compound  space group  functional  result
LaNbO3  P21  r²SCAN+rVV10  unit cell volume 279.8 Å³; number of formula units Z 4; volume per atom 13.99 Å³
Al2GeTe2  P-3m1  r²SCAN+rVV10  unit cell volume 294.0 Å³; number of atoms in the cell 10
Pr3O4I  No. 63  DFT (r2SCAN)  conventional cell volume 666.9 Å³; number of formula units Z 4
niobium titanium carbide Nb5TiC6  No. 12  DFT (PBEsol)  unit cell volume (Z = 2) 260.1 Å³